Calculated properties

Q: What does DFT (LDA) give for Al₂Fe₅ [R3̄m, No. 166]?
A: The magnetic moment is 9.35 μB/formula unit.

Q: What does DFT-r2SCAN give for RbHSe [P2₁/m, No. 11]?
A: The magnetic moment is 0.00 μB/formula unit.

Q: What does DFT-r2SCAN give for Al₄Y₄O₁₁ [P1, No. 1]?
A: The magnetic moment is 0.00 μB/formula unit.

Q: What does DFT-r2SCAN give for Ga₇InAs₈ [F4̄3m, No. 216]?
A: The magnetic moment is 0.00 μB/formula unit.

Task: estimate the DFT-r2SCAN result for Tl₂Au₅Cu₁₇ [I4/mmm, No. 139].
Answer: magnetic moment 0.00 μB/formula unit

Q: What does DFT (LDA) give for HfTiSi2 [Amm2]?
A: The magnetic moment is 0.00 μB/formula unit.

Task: estimate the DFT-r2SCAN result for Ti₃Si [P6₃/mmc, No. 194].
Answer: magnetic moment 0.00 μB/formula unit

Q: What does DFT-r2SCAN give for CuPtNiFe [Pmmm, No. 47]?
A: The magnetic moment is 4.4 μB/formula unit.

Q: What does DFT-HSE06 give for AlGa₃O₆ [P1̄, No. 2]?
A: The magnetic moment is 0.00 μB/formula unit.

Q: What does DFT-r2SCAN give for Ga₄IrCsSb₂ [P4/mmm, No. 123]?
A: The magnetic moment is 0.00 μB/formula unit.

Q: What does PBE+U give for CoTl₃F₆ [I4/mmm, No. 139]?
A: The magnetic moment is 0.00 μB/formula unit.

Task: estimate the BEEF-vdW result for Ni₂PdCo [P6̄m2, No. 187] (remark: another spin order may be lower).
Answer: magnetic moment 3.33 μB/formula unit

Q: What does DFT-r2SCAN give for Pd6CdZn3 [P21/m]?
A: The magnetic moment is 0.00 μB/formula unit.

Task: estimate the r2SCAN+rVV10 result for GaZn₃TlO₆ [R3m, No. 160].
Answer: magnetic moment 0.00 μB/formula unit

Q: What does DFT-r2SCAN give for In₄FeSi₅ [P3m1, No. 156]?
A: The magnetic moment is 0.00 μB/formula unit.

Q: What does DFT-PBEsol give for FeRe₄Si₃ [I4/mcm, No. 140] (remark: another spin order may be lower)?
A: The magnetic moment is 0.92 μB/formula unit.